trigonal NaGaSbH [P3m1, No. 156] by r²SCAN → Ga–H nearest-neighbor distance 1.63 Å, Na–H nearest-neighbor distance 2.52 Å, Ga–Sb nearest-neighbor distance 2.64 Å
monoclinic CuCdAlTe₃ [Cm, No. 8], vanadium replacing Cu by r2SCAN+rVV10 with HSE06 band edges → ZPL for capture of a valence-band hole (initial charge state 0) 1.16 eV, reorganisation energy λ for hole capture by a centre of charge 0 0.13 eV, luminescence peak if a centre of charge 0 captures a hole radiatively 1.03 eV, full width at half maximum of the emission band at 300 K for hole capture at charge 0 0.19 eV
tetragonal AcOCl [P4/nmm, No. 129] by r²SCAN → conduction-band Fröhlich electron–phonon coupling constant 2.53, electron-polaron binding energy E_b 111 meV, electron polaron effective mass 0.88 m_e, average energy of the polar longitudinal-optic modes 43 meV
ErSi/InAlP₂ (001) by r2SCAN with HSE06 band edges (remark: this method failed a lab check: a barrier's change between two contacts on one III–V crystal; this method failed a lab check: a barrier's change between two nitrides or other such compounds on Si or Ge; 4f levels left out) → electron injection barrier 0.68 eV, hole injection barrier 1.56 eV
MgB4 [Pnma] by r2SCAN + spin-orbit coupling (remark: The undoped crystal's own electrons and holes change the coefficient by 10 μV/K or more up to 10¹⁸ per cm³ at 600 K and up to 10¹⁹ at 900 K, and the second set's often at heavier doping and lower temperature too. Those values hang on the gap, and on giving electrons and holes the same relaxation time. r2SCAN usually makes a gap too narrow. HSE06 gives these bands a gap of 0.67 eV) → Seebeck coefficient along c at zero doping and T = 300 K -120 uV/K, Seebeck coefficient along c at zero doping and T = 600 K -76 uV/K, Seebeck coefficient along c at zero doping and T = 900 K -54 uV/K
tetragonal Ba₂SnO₄ (001)/half-Heusler NbFeSb (110) stack, lattice match 2 by r2SCAN+rVV10 with HSE06 band edges → valence band step from the substrate to the film -3.62 eV, conduction band step from the substrate to the film -0.454 eV
monoclinic Ti₄VN₅ [C2/m, No. 12] by r²SCAN → volume dependence of the magnetic moment, ∂ln m/∂ln V 1.93, hydrostatic bulk modulus 285 GPa
orthorhombic Nb₅Si₄ [Pnma, No. 62] by r²SCAN → modulus of elasticity in shear 95 GPa, E-modulus 246 GPa
LaRh₃/6H-SiC (0001) by r2SCAN with HSE06 band edges (remark: this method failed its lab check) → electron injection barrier 1.41 eV, hole injection barrier 1.50 eV
tetragonal BaAg₃Au [I4mm, No. 107] by r²SCAN → formation energy from the elements -0.29 eV/atom
orthorhombic Cr₂Pd₆Au [Fmmm, No. 69] by r²SCAN → plasma frequency ω_p 3.08 eV, √⟨v_F²⟩ 2.40 ×10⁵ m/s, ρλ 15.2 ×10⁻¹⁶ Ω m², minimum plasma frequency 2.64 eV, largest principal plasma frequency 3.51 eV, ρ_0λ along the best axis 12.4 ×10⁻¹⁶ Ω m²
orthorhombic YRuGa₄ [Pmma, No. 51] by r²SCAN → cell volume per atom 17.8 Å^3/atom
rhombohedral InGeTe₃ [R3̄, No. 148] by HSE06 → calculated band gap E_g 1.02 eV
monoclinic BaCaAgF₇ [P2₁/c, No. 14] by r²SCAN → B/G 2.51, longitudinal sound velocity 4.07 km s⁻¹, transverse acoustic velocity 2.08 km s⁻¹, Debye-averaged speed of sound 2.33 km s⁻¹, T_D 281 K, κ_L,min 0.75 W/m·K
Pb2PtO4 [P42/mbc], temperature: 300 by HSE06 → maximum directional lattice thermal conductivity κ_lat at T = 300 K (BTE with HSE06 force constants) 6.20 W/m·K, average lattice thermal conductivity without isotope scattering at 300 K from the Boltzmann transport equation using HSE06 3.61 W/m·K, 4ph share of the total scattering rate of heat-carrying phonons at 300 K (HSE06 phonon BTE) 12.4 %, Λ_50 at 300 K (phonon BTE, HSE06) 53.8 nm, lattice contribution to the a-axis thermal conductivity at 300 K (HSE06 + BTE) 2.28 W/m·K, HSE06-BTE κ_l ∥ b at 300 K 2.28 W/m·K
monoclinic Cs₃CoCl₇ [P2₁/c, No. 14] by r2SCAN+U+rVV10 → average Bader charge of Cs 0.87 e, average Bader charge of Co 1.31 e, average Bader charge of Cl -0.56 e
Ca8ZnAl2 [C2/m] by r²SCAN → hydrostatic bulk modulus 25.5 GPa
W9N [Amm2] by r²SCAN → calculated band gap E_g 0.00 eV
monoclinic Ca₂NiFeO₆ [C2/m, No. 12] by HSE06 → calculated band gap E_g 0.00 eV
PtGeSe4 [C2/m] by r2SCAN+rVV10 → in-plane electron mass 0.62 m_e, electron density-of-states effective mass 2.4 m_e, effective density of states in the conduction band at 300 K 9.4e+19 per cm³, gap to the next-higher conduction band 0.58 eV, effective mass of a hole (m*_h) 0.48 m_e, in-plane hole effective mass 1.4 m_e
Sr4GaP4 [P42/nmc] by r2SCAN+rVV10 → ε″ (interband, 0.5 eV) 17, ε″ (interband, 0.75 eV) 6.5, ε″ (interband, 1 eV) 3.3, ε″ (interband, 1.25 eV) 1.5, ε″ (interband, 1.5 eV) 1.3, ε″ (interband, 2 eV) 2.4
orthorhombic Sb₂Se₃, O replacing Se, Wyckoff position 4c at (0.24, 0.25, 0.23), growth conditions giving the defect its lowest formation energy by r2SCAN+rVV10 with HSE06 band edges (remark: The perfect crystal gains by a distortion that a defect or a carrier set off in another calculation, so it is probably unstable at 0 K, and these numbers are for the undistorted form) → midgap formation energy 0.43 eV
orthorhombic Sn₅PTe₄ [Imm2, No. 44] by r2SCAN+rVV10 → DOS at E_F with SOC 0.37 per eV per atom
trigonal CdMn₃S₄ [P3m1, No. 156] by HSE06 → calculated band gap E_g 3.13 eV
NiRe2O8 [P-3m1], +2% biaxial strain in the (0001) plane by HSE06 → largest local magnetic moment (spin contribution) 1.774 μB
NaCa2ReN4 [Pmn21] by r²SCAN → Re–N nearest-neighbor distance 1.79 Å, Ca–N nearest-neighbor distance 2.26 Å, Na–N nearest-neighbor distance 2.30 Å
cubic Dy₃Ga₅O₁₂ [Ia3̄d, No. 230] by revPBE (remark: of the electrons alone, at long wavelengths) → refractive index (RI) 2.05, birefringence 0.000
tetragonal La₂RhIrP₂O₂ [P4̄m2, No. 115] by r²SCAN → number of 5d electrons per lanthanum atom in filled states 1.4, E_F-referenced center of mass of the occupied La 5d partial DOS -4.53 eV, number of 4f electrons per lanthanum atom in filled states 0.2, E_F-referenced center of mass of the occupied La 4f partial DOS -3.62 eV, number of 4d electrons per rhodium atom in filled states 8.1, E_F-referenced center of mass of the occupied Rh 4d partial DOS -3.94 eV
rhombohedral Pd₃PtCu₃ [R3̄, No. 148] by r²SCAN → unscreened intraband plasma energy 3.82 eV, minimum unscreened plasma energy over polarizations 3.46 eV, LSPR quality factor −ε′/ε″ (λ = 633 nm) 0.61, solar energy absorption of an opaque layer 31 %, visible light transmittance of a 10 nm film 24 %, width of the hyperbolic frequency range 0.00 eV
BaGa2SiSe6 [P1] by r2SCAN+rVV10 shifted to the HSE06 gap → lowest photon energy with direct absorption coefficient α_dir ≥ 1 μm⁻¹ 3.41 eV, calculated absorption onset relative to the band gap 0.37 eV, lowest photon energy with direct absorption coefficient α_dir ≥ 10 μm⁻¹ 3.65 eV, direct absorption coefficient at 589 nm 0.00 per μm, ideal solar cell efficiency η (thickness L = 0.5 μm, direct absorption) 1.7 %
orthorhombic Hf₃Ni₂Cu [Cmmm, No. 65] by r²SCAN → ε″ (interband, 3 eV) 8.9, ε″ (interband, 5 eV) 12
orthorhombic Mn₅B₆ [Cmmm, No. 65] by r²SCAN → cell volume per atom 8.2 Å^3/atom